When tetragonal Ge3Ru4Sc (I4/mmm) is calculated with r2SCAN, the abs(C_Q) for Ru is 14.8 MHz and the highest Ru NQR frequency is 4.26 MHz.

When KSrInAs2 (C2/m) is calculated with r2SCAN+rVV10, the abs(C_Q) for Sr is 50.5 MHz, the highest Sr NQR frequency is 8.41 MHz, the zz component of the In electric-field-gradient tensor in its principal axis system is -6.15 ×10²¹ V/m², the asymmetry parameter η of the In EFG tensor is 0.03, the abs(C_Q) for In is 115 MHz and the highest In NQR frequency is 19.1 MHz.

When SrMg2Ni9 (R-3m) is calculated with r2SCAN, the abs(C_Q) for Mg is 0.698 MHz and the highest Mg NQR frequency is 0.209 MHz.

When hexagonal Al3Sb3Sc10 (P-62m) is calculated with r2SCAN, the abs(C_Q) for Sb is 147 MHz and the highest Sb NQR frequency is 44.0 MHz.

We ran r2SCAN on monoclinic LaNaNbO6Sc (C2/m) and found that its abs(C_Q) for La is 70.4 MHz, its highest La NQR frequency is 14.7 MHz, its zz component of the Sc electric-field-gradient tensor in its principal axis system is -0.109 ×10²¹ V/m², its asymmetry parameter η of the Sc EFG tensor is 0.93, its abs(C_Q) for Sc is 0.577 MHz and its highest Sc NQR frequency is 0.112 MHz.

We ran r2SCAN on tetragonal CuPt9Ti2 (P4/mmm) and found that its abs(C_Q) for Cu is 6.28 MHz and its highest Cu NQR frequency is 3.14 MHz.

When tetragonal La2Pd3Sb4Ti (P-4m2) is calculated with r2SCAN, the abs(C_Q) for Ti is 21.7 MHz and the highest Ti NQR frequency is 4.65 MHz.

We ran r2SCAN+rVV10 on C8H6ClNO (P21/c) and found that its abs(C_Q) for N is 2.97 MHz, its highest N NQR frequency is 2.51 MHz, its zz component of the Cl electric-field-gradient tensor in its principal axis system is 34.3 ×10²¹ V/m², its asymmetry parameter η of the Cl EFG tensor is 0.09, its abs(C_Q) for Cl is 67.8 MHz and its highest Cl NQR frequency is 33.9 MHz.

When trigonal Br6CsNiRh (P312) is calculated with r2SCAN+U+rVV10, the abs(C_Q) for Br is 244 MHz and the highest Br NQR frequency is 138 MHz.

When hexagonal B2Hf is calculated with r2SCAN, the abs(C_Q) for B is 0.061 MHz and the highest B NQR frequency is 0.031 MHz.

When tetragonal AlCa2Pd4Sn3 (P-4m2) is calculated with r2SCAN, the abs(C_Q) for Al is 3.08 MHz and the highest Al NQR frequency is 0.925 MHz.

We ran r2SCAN+rVV10 on monoclinic CrGeIn2Se6 (C2/c) and found that its abs(C_Q) for Cr is 3.49 MHz, its highest Cr NQR frequency is 1.97 MHz, its zz component of the Ge electric-field-gradient tensor in its principal axis system is -4.04 ×10²¹ V/m², its asymmetry parameter η of the Ge EFG tensor is 0.10, its abs(C_Q) for Ge is 19.1 MHz and its highest Ge NQR frequency is 3.19 MHz.

When LaAu5Ga2 (Immm) is calculated with r2SCAN, the abs(C_Q) for Ga is 29.0 MHz and the highest Ga NQR frequency is 14.9 MHz.

When C12H24INaO6 (R-3) is calculated with r2SCAN+rVV10, the abs(C_Q) for O is 11.6 MHz, the highest O NQR frequency is 3.16 MHz, the zz component of the I electric-field-gradient tensor in its principal axis system is -0.77 ×10²¹ V/m², the asymmetry parameter η of the I EFG tensor is 0.00, the abs(C_Q) for I is 12.8 MHz and the highest I NQR frequency is 3.83 MHz.

We ran r2SCAN on monoclinic Bi2FInS4 (C2/m) and found that its abs(C_Q) for In is 202 MHz, its highest In NQR frequency is 33.7 MHz, its zz component of the F electric-field-gradient tensor in its principal axis system is -5.46 ×10²¹ V/m² and its asymmetry parameter η of the F EFG tensor is 0.32.

We ran r2SCAN+rVV10 on orthorhombic Bi2K2NaSc (Ibam) and found that its abs(C_Q) for Na is 1.86 MHz, its highest Na NQR frequency is 0.995 MHz, its zz component of the Sc electric-field-gradient tensor in its principal axis system is -1.78 ×10²¹ V/m², its asymmetry parameter η of the Sc EFG tensor is 0.04, its abs(C_Q) for Sc is 9.49 MHz and its highest Sc NQR frequency is 2.03 MHz.

When cubic Al3BTa3 (Fd-3m) is calculated with r2SCAN, the abs(C_Q) for B is 0.398 MHz and the highest B NQR frequency is 0.199 MHz.

We ran r2SCAN+rVV10 on tetragonal AsCuIn2Se2 (I-4m2) and found that its abs(C_Q) for In is 69.9 MHz, its highest In NQR frequency is 11.0 MHz, its zz component of the As electric-field-gradient tensor in its principal axis system is 2.27 ×10²¹ V/m², its asymmetry parameter η of the As EFG tensor is 0.00, its abs(C_Q) for As is 17.0 MHz and its highest As NQR frequency is 8.52 MHz.

When tetragonal BaCu2EuF2Te2 (P4mm) is calculated with r2SCAN, the abs(C_Q) for Eu is 163 MHz, the highest Eu NQR frequency is 48.8 MHz, the zz component of the Cu electric-field-gradient tensor in its principal axis system is 0.52 ×10²¹ V/m², the asymmetry parameter η of the Cu EFG tensor is 0.12, the abs(C_Q) for Cu is 2.76 MHz and the highest Cu NQR frequency is 1.38 MHz.

When ZrIn2Al (I-4m2) is calculated with r2SCAN, the abs(C_Q) for Al is 4.15 MHz and the highest Al NQR frequency is 1.25 MHz.

When monoclinic BaPdSr4 (C2/c) is calculated with r2SCAN, the abs(C_Q) for Pd is 24.2 MHz and the highest Pd NQR frequency is 6.83 MHz.

When tetragonal CaOSnSr2 (P4/mmm) is calculated with r2SCAN+rVV10, the abs(C_Q) for Ca is 3.66 MHz, the highest Ca NQR frequency is 0.784 MHz, the zz component of the Sn electric-field-gradient tensor in its principal axis system is -6.52 ×10²¹ V/m², the asymmetry parameter η of the Sn EFG tensor is 0.00, the zz component of the O electric-field-gradient tensor in its principal axis system is 1.70 ×10²¹ V/m² and the asymmetry parameter η of the O EFG tensor is 0.00.

We ran r2SCAN on monoclinic AsBiNi (P2_1/c) and found that its abs(C_Q) for Bi is 185 MHz, its highest Bi NQR frequency is 30.5 MHz, its zz component of the As electric-field-gradient tensor in its principal axis system is -9.62 ×10²¹ V/m², its asymmetry parameter η of the As EFG tensor is 0.18, its abs(C_Q) for As is 72.4 MHz and its highest As NQR frequency is 36.4 MHz.

When tetragonal Ag3Ga4La2Mg (P-4m2) is calculated with r2SCAN, the abs(C_Q) for Mg is 3.56 MHz and the highest Mg NQR frequency is 1.07 MHz.